Computed values

Compound; Space group; System; Method; Remark; Result
Co3O2F4; P-1, triclinic; -; HSE06; -; theoretical smallest direct gap 1.55 eV
Al0.44Ta0.4Zr0.16O1.98 glass; -; -; r2SCAN+rVV10; a learned potential made the glass; "mass density ρm 5.784 g/cm3; elastic modulus 104.077 GPa; average number of nearest neighbors per cation 5.275; average bond length 1.936 Å; formation energy E_f -3.179 eV/atom"
Pd2NiTe2; Ibam; (110) surface, 10.9 Å film; PBEsol; -; theoretical band gap 0.00 eV
CaMg(HAsO4)2·2H2O; P-1, triclinic; -; r2SCAN+SOC; -; "valence-band spin splitting 0.00 meV; spin-splitting parameter α of the valence band 0.00 eV Å; spin splitting of the conduction band 0.00 meV; spin-splitting coefficient αCB 0.00 eV Å"
C24H20N2O12; P-1, triclinic; -; r2SCAN+rVV10; -; "slope of Eg versus pressure -62.2 meV/GPa; theoretical change in band gap per unit volumetric strain 0.90 eV; theoretical volume deformation potential of the minimum direct band gap 0.37 eV; modulus of hydrostatic compression 14.5 GPa"
Y4P3S; I4/mmm; -; r2SCAN; -; "absorption cross section per unit volume of a small sphere in water from 400 to 700 nm 10 μm²/μm³; absorption cross section per unit volume of a small sphere in water from 700 to 1350 nm 15 μm²/μm³"
Ag13In3; Amm2, orthorhombic; [100] axis strained uniaxially by +1%; PBEsol; -; cell volume per atom 17.5 A^3/atom
NiFeS4; P21/c; -; r2SCAN; -; "second-order elastic constant C11 271 GPa; second-order elastic constant C12 31.0 GPa; second-order elastic constant C13 33.5 GPa; second-order elastic constant C22 281 GPa; second-order elastic constant C23 38.9 GPa; second-order elastic constant C33 287 GPa"
LiScIn2Br6; P21/c; -; r2SCAN+rVV10; -; "Sc–Br nearest-neighbor distance 2.64 Å; Li–Br nearest-neighbor distance 2.72 Å; In–Br nearest-neighbor distance 3.27 Å"
TiSiO4; F-43m; -; r2SCAN; -; "highest linear electro-optical (Pockels) coefficient 5.35 pm/V; largest product of the cubed refractive index and the Pockels coefficient 20.6 pm/V; max. EO figure of merit n³r/εr (εr parallel to the field) 4.40 pm/V; optical refractive index 1.569"
ordered WS1.75Se0.25; Cm, monoclinic; -; PET-MAD-S 1.6+D3(BJ) (machine-learned potential); -; frequency of the lowest Γ-point optical mode (negative values denote imaginary frequencies) 22.00 cm-1
CaSnGeCl6; P4_2nm, tetragonal; -; r2SCAN+rVV10; -; "distance to the convex hull 69 meV atom⁻¹; atomization energy per atom 3.55 eV/atom; mass per unit volume 2.89 g/cm3; formation enthalpy with spin-orbit coupling -1.589 eV/atom"